Task: estimate the HSE06 result for hydrogen on the oxygen site (H_O) in amorphous Zn–Sn–O (20 at.% Zn, 20 at.% Sn and 60 at.% O) (site-averaged, E_F at the VBM, chemical potentials referenced to molecular H2 and O2) (remark: this method failed its lab check; a learned potential made the glass).
Answer: formation energy for q = +1 0.74 eV

Task: estimate the HSE06 result for the fluorine interstitial (F_i) in amorphous Al–N (50 at.% Al and 50 at.% N) (site mean, ε_F = ε_VBM, chemical potential taken from the total energy of the F2 molecule) (remark: this method failed its lab check in oxides; a learned potential made the glass; the carrier often lies away from the defect).
Answer: formation energy for q = 0 -2.68 eV